Calculations on orthorhombic Co1 Cr2 Rh1 (Pmmm, No. 47) with r²SCAN yield a Cr 3d electron count per atom (filled states) of 5.0, an occupied Cr 3d band centre relative to EF of -2.03 eV, a Co 3d electron count per atom (filled states) of 7.7, an occupied Co 3d band centre relative to EF of -2.51 eV, a Rh 4d electron count per atom (filled states) of 8.3 and an occupied Rh 4d band centre relative to EF of -2.87 eV.
Calculations on tetragonal Cr1 Ru4 (I4/m, No. 87) with GGA-PBEsol yield an atomic volume of 13 A^3/atom.
Calculations on C_P in tetragonal Co2 La1 P1 Si1 (I4mm, No. 107) (1 in 5) with HSE yield a D(E) averaged from about 0.4 eV below to about 0.4 eV above EF of 0.207 states/eV per atom, a spin polarization around the Fermi energy of 45.70 %, a net μ_spin per cell of 14.79 μ_B and a maximum spin magnetic moment on a single atom of 1.703 μ_B.
Calculations on orthorhombic Au3 Ba3 P2 (Cmcm, No. 63) with r2SCAN+rVV10 yield a density of states at the Fermi energy including spin-orbit interaction of 0.28 per eV per atom.
Calculations on Ca4AsNTe (Cmcm) (at 300 K) with r2SCAN+rVV10 yield an a-axis lattice thermal conductivity of 2.1 W/mK, a κph ∥ b of 1.0 W/mK and a c-axis phonon thermal conductivity kph of 2.2 W/mK.
Calculations on NbNi2S3 (P21/m) with r2SCAN+rVV10 yield a ΔEf of -0.8 eV atom⁻¹.
Calculations on monoclinic Ga2 O1 Y6 (P21/c, No. 14) with r²SCAN yield a shear elastic modulus of 36.1 GPa, an elastic modulus of 91.1 GPa, a negative ratio of transverse to axial strain of 0.26, a ρ_calc of 5.10 g/cc, a bulk modulus (K) of 63.4 GPa and an elastic anisotropy (universal index) of 0.38.
Calculations on CsNiCl3 (P63/mmc) with r2SCAN+U+rVV10 yield a Curie–Weiss θ of -18 K. Experiment gives CsNiCl3 (P63/mmc) a Curie-Weiss temperature of -69 K (magnetic susceptibility).
Calculations on monoclinic Bi2 F8 Zn1 (C2/m, No. 12) with r²SCAN yield a F 2p electron count per atom (filled states) of 5.7 and a centre of gravity of the occupied F 2p states with respect to the top of the valence band of -2.80 eV.
Calculations on rhombohedral Al1 O2 Pt1 (R-3m, No. 166) with BEEF-vdW yield an atomic volume of 11 A^3/atom.
With r²SCAN, we obtain for KEuSiS4 (P21) a nearest-neighbour bond length d(Si–S) of 2.10 Å, a nearest-neighbour bond length d(Eu–S) of 2.84 Å and a nearest-neighbour bond length d(K–S) of 3.28 Å.
Calculations on Cs3OCl (Pnma) with r2SCAN+rVV10 yield an rms vibrational amplitude of Cs in the a direction at 298 K of 0.168 Å, an RMS atomic displacement (Cs, b axis, 298 K) of 0.168 Å, a 298 K rms displacement ⟨u_c²⟩^(1/2) of cesium atoms of 0.161 Å, an rms vibrational amplitude of O in the a direction at 298 K of 0.199 Å, an RMS atomic displacement (O, b axis, 298 K) of 0.161 Å and a 298 K rms displacement ⟨u_c²⟩^(1/2) of oxygen atoms of 0.171 Å.